We ran HSE on RhFeSr$_{3}$O$_{6}$ [R$\bar{3}$c] and found that its highest Fe on-site moment magnitude within atom-centered spheres is 4.01 μB and its highest O on-site moment magnitude within atom-centered spheres is 0.12 μB.

When LiHfIrPb [F-43m] is calculated with PET-OMat-S (machine-learned potential), the volume per atom is 17.6 Å³ per atom.

When AlWO$_{4}$ (010) [Cmmm] (t$_{film}$ = 6.6 Å) is calculated with r²SCAN, the mean nearest-neighbour distance is 1.875 Å, the film thickness (nucleus to nucleus) is 6.409 Å and the shortest nearest-neighbor distance is 1.797 Å.

We ran r2SCAN+U+rVV10 on VCaRbBr$_{6}$ [P312] and found that its n-type DOS effective mass is 4.0 m₀, its effective density of states in the conduction band at 300 K is 2e+20 per cm³, its splitting between the lowest CB and the next like-spin CB is 1.30 eV, its separation between E$_{c}$↑ and E$_{c}$↓ is 1.26 eV, its hole effective mass is 7.0 m₀ and its hole density-of-states effective mass is 6.7 m₀.

We ran r2SCAN+rVV10 on a-Al$_{0.45}$B$_{0.27}$Si$_{0.23}$Ba$_{0.05}$O$_{x}$ (remark: a learned potential made the glass; the cells have voids) and found that its specific heat capacity in the harmonic approximation at 100 K is 0.260 kJ/(kg K), its specific heat capacity in the harmonic approximation at 150 K is 0.404 kJ/(kg K), its specific heat capacity in the harmonic approximation at 200 K is 0.528 kJ/(kg K), its specific heat capacity in the harmonic approximation at 250 K is 0.633 kJ/(kg K), its specific heat capacity in the harmonic approximation at 300 K is 0.721 kJ/(kg K) and its specific heat capacity in the harmonic approximation at 400 K is 0.852 kJ/(kg K).

When SrTeF$_{6}$ [Fm$\bar{3}$m] is calculated with SevenNet-0 (machine-learned potential), the Hill-averaged shear modulus G$_{H}$ is 14.06 GPa, the Hill Young's modulus E$_{H}$ is 37.77 GPa, the stiffness matrix element C11 is 106.3 GPa, the stiffness matrix element C12 is 6.94 GPa, the stiffness matrix element C44 is 3.78 GPa and the Hill-averaged Poisson ratio is 0.343.

When a (100) slab of thoreaulite (Ta$_{2}$SnO$_{6}$) is calculated with r²SCAN, the surface energy is 0.47 J/m^2.

We ran r2SCAN with the coupling to phonons on ZnTi$_{2}$N MAX phase (spin-orbit: if heavy) and found that its Sommerfeld coefficient γ (r2SCAN, SOC-corrected where applicable) is 6.31 mJ/(mol K²).

We ran r²SCAN on SrCuO2 [Cmcm] and found that its ∂P$_{a}$/∂T at constant strain at 300 K is 2.9 MPa/K, its ∂P$_{b}$/∂T at constant strain at 300 K is 3.2 MPa/K and its thermal pressure coefficient along the c axis at 300 K is 3.5 MPa/K.

We ran r²SCAN on Sn$_{2}$TiCa$_{2}$O$_{8}$ [C2/m] (for T = 300 K) and found that its lattice thermal conductivity along the a axis is 5.7 W/m·K, its b-axis lattice thermal conductivity is 8.6 W/m·K and its lattice thermal conductivity along the c axis is 7.4 W/m·K.

When PaMnP$_{2}$N$_{6}$ [C2/c] is calculated with r²SCAN, the n-type DOS effective mass is 3.9 m₀, the effective density of states in the conduction band at 300 K is 1.9e+20 per cm³, the splitting between the lowest CB and the next like-spin CB is 0.38 eV, the hole effective mass is 6.0 m₀, the hole density-of-states effective mass is 7.5 m₀ and the N$_{v}$ at 300 K is 5.2e+20 per cm³.

We ran HSE on ScBi$_{3}$S$_{6}$ [R$\bar{3}$] and found that its calculated direct band gap is 2.37 eV, its calculated band gap with SOC is 1.80 eV and its calculated lowest direct energy gap with spin–orbit effects is 1.80 eV.

When HfTa$_{2}$C$_{3}$ [Immm] is calculated with rev-vdW-DF2, the volume per atom is 11.5 Å³ per atom.

We ran HSE06 with spin–orbit coupling on Cd$_{4}$MgTe$_{5}$ [R3m] and found that its intrinsic carrier concentration at 900 K is 1.5e+15 per cm³.

We ran r2SCAN+U on RbMoS$_{2}$O$_{8}$ [P$\bar{3}$] and found that its V$_{zz}$(Rb) is 4.38 ×10²¹ V/m², its (V$_{xx}$ − V$_{yy}$)/V$_{zz}$ at the Rb site is 0.00, its abs(C$_{Q}$) for Rb is 14.1 MHz, its highest Rb NQR frequency is 7.07 MHz, its V$_{zz}$(Mo) is -2.38 ×10²¹ V/m² and its (V$_{xx}$ − V$_{yy}$)/V$_{zz}$ at the Mo site is 0.00.

When Ge$_{5}$Te$_{6}$ [R$\bar{3}$m] is calculated with r2SCAN+rVV10, the L* value is 85, the a* value is -3, the CIELAB b* (+ yellow, − blue) is -1 and the chroma (C*$_{ab}$) is 3.

When Sc$_{2}$TlI$_{6}$ [C2/m] is calculated with r2SCAN+rVV10, the ⟨V$_{Bader}$⟩(Tl) is 33.1 Å³, the ⟨V$_{Bader}$⟩(Sc) is 12.3 Å³ and the ⟨V$_{Bader}$⟩(I) is 49.5 Å³.

We ran r2SCAN+rVV10 on Ga$_{2}$InKCl$_{8}$ [P$\bar{3}$m1] and found that its ΔE$_{f}$ is -1.49 eV/atom.

When In$_{5}$Pt$_{3}$Ba$_{2}$ [Ibam] is calculated with r²SCAN, the V$_{zz}$(Ba) is 3.50 ×10²¹ V/m², the (V$_{xx}$ − V$_{yy}$)/V$_{zz}$ at the Ba site is 0.39, the abs(C$_{Q}$) for Ba is 20.0 MHz and the highest Ba NQR frequency is 10.2 MHz.

We ran r²SCAN on Ir$_{6}$RhMn [P4/mmm] and found that its V$_{zz}$(Mn) is -0.52 ×10²¹ V/m², its (V$_{xx}$ − V$_{yy}$)/V$_{zz}$ at the Mn site is 0.00, its abs(C$_{Q}$) for Mn is 4.12 MHz, its highest Mn NQR frequency is 1.24 MHz, its V$_{zz}$(Rh) is 0.55 ×10²¹ V/m² and its (V$_{xx}$ − V$_{yy}$)/V$_{zz}$ at the Rh site is 0.00.

When the (100) surface of MnFe2Co3 [Cmmm] (8.3 Å film) is calculated with DFT-LDA, the density of states within about 0.2 eV of the Fermi energy is 1.297 states/eV per atom, the spin polarization around the Fermi energy is -34.74 % and the largest local spin magnetic moment μ$_{spin}$ is 3.809 μB.

We ran r²SCAN on Lu4Zr3O12 [P1] and found that its energy above the convex hull is 0.0 meV atom⁻¹, its E$_{coh}$ is 7.42 eV/atom and its crystal density is 8.06 g/cm³.

We ran HSE06 with spin–orbit coupling on conduction-band electrons in InCa$_{3}$P$_{3}$ [Pnma] and found that its Seebeck coefficient S at T = 600 K and doping concentration 1e+18 cm⁻³ is -516 μV/K, its Seebeck coefficient S at T = 600 K and doping concentration 1e+19 cm⁻³ is -321 μV/K, its Seebeck coefficient S at T = 600 K and doping concentration 1e+20 cm⁻³ is -145 μV/K and its Seebeck coefficient S at T = 600 K and doping concentration 1e+21 cm⁻³ is -32 μV/K.

When CuLiNa$_{3}$TeO$_{6}$ [C2] is calculated with r2SCAN+U, the ΔE$_{f}$ is -1.66 eV/atom.

We ran mBEEF on GaInAs$_{2}$ [Cmmm] and found that its density of states within about 0.2 eV of the Fermi energy is 0.460 states/eV per atom.

We ran r²SCAN on ZnO [R3m] (+4.5% strain applied along the [0001] axis) and found that its average lateral strain is -1.409 %.

When Ti$_{2}$I$_{3}$Br [Pmn2$_{1}$] is calculated with HSE, the calculated monolayer energy gap is 2.53 eV.

We ran GGA-PBEsol on AuBa$_{2}$Sb [P4/mmm] and found that its density of states within about 0.2 eV of the Fermi energy is 0.343 states/eV per atom, its ⟨v$_{F}$⟩ is 4.990 10⁵ m/s, its Hill-averaged shear modulus G$_{H}$ is 18.99 GPa, its Hill Young's modulus E$_{H}$ is 48.54 GPa, its stiffness matrix element C11 is 60.23 GPa and its stiffness matrix element C12 is 20.06 GPa.

We ran r²SCAN on ZnCa$_{2}$O$_{3}$ [Cmc2$_{1}$] (for T = 300 K) and found that its median heat-carrier MFP is 35 nm, its median phonon group velocity (heat-carrying modes) is 3.4 km/s and its median lifetime of heat-carrying phonons is 9.5 ps.

When AgRuLa$_{2}$ [P2/m] is calculated with r²SCAN, the spectral extent of optical hyperbolicity is 0.00 eV and the average interband ε₂ between 800 and 2500 nm is 27.

When C$_{20}$H$_{28}$CuN$_{10}$O$_{8}$ [P$\bar{1}$] is calculated with r2SCAN+rVV10, the band gap pressure coefficient is -6.7 meV/GPa, the calculated hydrostatic deformation potential of the gap (dE_g/dlnV) is 0.11 eV, the calculated direct-gap volume deformation potential a$_{V}$ is -2.07 eV and the bulk modulus is 16.4 GPa.

When Sn substituting for Al (site 1 of 4) in CuAl3 [R-3m] (1 in 24) is calculated with r²SCAN, the energy of substitution is 1.22 eV.